r²SCAN predicts that palmierite-type K2SrS2O8 has a distance to the convex hull of 0.0 meV per atom, a cohesive energy Ec of 4.70 eV atom⁻¹ and a theoretical density of 3.32 g cm⁻³. Measurements on it find a density of 3.32 g/cm³ (kalistrontite, from X-ray cell).
r2SCAN+rVV10 gives triclinic C18H16AuCl2N2P (space group P-1, triclinic) a distance to the convex hull of 232 meV per atom, a cohesive energy Ec of 4.94 eV atom⁻¹, a theoretical density of 2.11 g cm⁻³ and an energy of formation including the spin-orbit interaction of -0.048 eV atom⁻¹.
r2SCAN+rVV10 gives tetragonal CdAg2SiTe4 (space group I-42m, tetragonal) a distance to the convex hull of 13 meV per atom, a cohesive energy Ec of 2.99 eV atom⁻¹, a theoretical density of 5.81 g cm⁻³ and an energy of formation including the spin-orbit interaction of -0.171 eV atom⁻¹.
r2SCAN+rVV10 gives monoclinic ordered PbTe0.5Se0.25S0.25 (space group P2/m, monoclinic) a distance to the convex hull of 17 meV per atom, a cohesive energy Ec of 3.46 eV atom⁻¹, a theoretical density of 8.08 g cm⁻³ and an energy of formation including the spin-orbit interaction of -0.460 eV atom⁻¹.
r²SCAN predicts that arsenopyrite (FeAsS) has a distance to the convex hull of 5 meV per atom, a cohesive energy Ec of 3.86 eV atom⁻¹ and a theoretical density of 6.34 g cm⁻³. As measured, FeAsS (P21/c) has a density of 6.1 g/cm³ (arsenopyrite, 298 K).
r²SCAN predicts that In2HfF11 (space group Ibam) has a distance to the convex hull of 83 meV per atom, a cohesive energy Ec of 4.47 eV atom⁻¹, a theoretical density of 5.23 g cm⁻³ and an energy of formation including the spin-orbit interaction of -2.979 eV atom⁻¹.
r2SCAN+rVV10 gives triclinic AgCs2AsSe4 (space group P-1, triclinic) a distance to the convex hull of 4 meV per atom, a cohesive energy Ec of 3.06 eV atom⁻¹ and a theoretical density of 4.81 g cm⁻³.
r²SCAN predicts that monoclinic ordered NaLiPS3 (space group C2/m, monoclinic) has a distance to the convex hull of 18 meV per atom, a cohesive energy Ec of 3.48 eV atom⁻¹ and a theoretical density of 2.05 g cm⁻³.
r²SCAN predicts that orthorhombic lanthanum silver aluminum sulfide (La2AgAlS5) (space group Cmc21, orthorhombic) has a distance to the convex hull of 48 meV per atom, a cohesive energy Ec of 5.00 eV atom⁻¹ and a theoretical density of 4.78 g cm⁻³.
r2SCAN+rVV10 predicts that Cs2NbCl6 (space group Fm-3m) has a distance to the convex hull of 0.0 meV per atom, a cohesive energy Ec of 3.86 eV atom⁻¹ and a theoretical density of 3.55 g cm⁻³.
r2SCAN+rVV10 predicts that monoclinic cesium thulium yttrium telluride (Cs3TmY2Te6) (space group C2/m, monoclinic) (remark: 4f levels left out) has a distance to the convex hull of 2 meV per atom, a theoretical density of 5.43 g cm⁻³ and an energy of formation including the spin-orbit interaction of -1.646 eV atom⁻¹.
r2SCAN+rVV10 predicts that Li(NH3)2NH2 (space group C2221) has a distance to the convex hull of 20 meV per atom, a cohesive energy Ec of 3.31 eV atom⁻¹ and a theoretical density of 1.08 g cm⁻³.
r2SCAN+U predicts that Mn4CrF10 (space group R-3m) has a distance to the convex hull of 62 meV per atom and a theoretical density of 4.42 g cm⁻³.
r2SCAN+rVV10 predicts that CsLiIn2Cl8 (space group R-3) has a distance to the convex hull of 50 meV per atom, a cohesive energy Ec of 3.22 eV atom⁻¹ and a theoretical density of 3.31 g cm⁻³.
r2SCAN+U gives rhombohedral rubidium plutonium oxide (Rb6PuO6) (space group R-3, rhombohedral) a distance to the convex hull of 0.0 meV per atom and a theoretical density of 5.06 g cm⁻³.
r²SCAN gives PbHgTi2O6 (space group C2/c) a distance to the convex hull of 65 meV per atom, a cohesive energy Ec of 5.26 eV atom⁻¹, a theoretical density of 6.40 g cm⁻³ and an energy of formation including the spin-orbit interaction of -2.257 eV atom⁻¹.
r2SCAN+U predicts that orthorhombic magnesium vanadium oxide (MgVO3) (space group Pnma, orthorhombic) has a distance to the convex hull of 79 meV per atom and a theoretical density of 4.30 g cm⁻³.
r2SCAN+rVV10 predicts that monoclinic sodium ruthenium chloride (Na3RuCl7) (space group Cm, monoclinic) has a distance to the convex hull of 81 meV per atom, a cohesive energy Ec of 3.21 eV atom⁻¹ and a theoretical density of 2.34 g cm⁻³.
r2SCAN+rVV10 gives K3PrBi2Se6 (space group C2/m) (remark: 4f levels left out) a distance to the convex hull of 1 meV per atom, a theoretical density of 5.25 g cm⁻³ and an energy of formation including the spin-orbit interaction of -1.248 eV atom⁻¹.
r2SCAN+U gives CuRuF6 (space group P-1) a distance to the convex hull of 0.0 meV per atom and a theoretical density of 4.66 g cm⁻³.
r2SCAN+rVV10 predicts that monoclinic GaAsS4 (space group P21/c, monoclinic) has a distance to the convex hull of 75 meV per atom, a cohesive energy Ec of 3.40 eV atom⁻¹ and a theoretical density of 3.12 g cm⁻³.
r²SCAN gives trigonal Lu2O2Se (space group P-3m1, trigonal) a distance to the convex hull of 0.0 meV per atom, a cohesive energy Ec of 6.72 eV atom⁻¹ and a theoretical density of 9.45 g cm⁻³.
r2SCAN+U gives orthorhombic iron titanium oxide (FeTiO3) (space group Cmcm, orthorhombic) a distance to the convex hull of 76 meV per atom and a theoretical density of 3.41 g cm⁻³. When FeTiO3 (rhombohedral, R-3) is measured, the density is 4.72 g/cm³ (298 K).